Compound & Symmetry & observed & Theory & Refractive index anisotropy (Δn) & Refractive index (RI) \\
\hline
RbKSbF5 & Cmcm & - & HSE06, of the electrons alone, at long wavelengths & 0.048 & 1.458 \\
nickelous oxide & Fm-3m & size of the birefringence = 0.003 (at 590 nm, thin layer, single antiferromagnetic domain below Néel temperature, optic axis [111], approximate), refractive index = 2.37 (at 670.8 nm) & HSE06, on the structure from r²SCAN+U, of the electrons alone, at long wavelengths & 0.000 & 2.260 \\
Hf3GeO8 & I-42m & - & r²SCAN, of the electrons alone, at long wavelengths & 0.078 & 2.126 \\
Li2Ti3Pt2AuIn3 & I-4m2 & - & HSEsol, of the electrons alone, at long wavelengths & 0.042 & 4.373 \\
Sr3Lu4O9 & P2/m & - & r²SCAN0, of the electrons alone, at long wavelengths & 0.098 & 1.715 \\
ordered Cd0.2Zn0.8Se & I-4 & - & HSEsol, of the electrons alone, at long wavelengths & 0.002 & 2.487 \\
SrZn2O3 & Immm & - & HSE06, of the electrons alone, at long wavelengths & 0.035 & 1.967 \\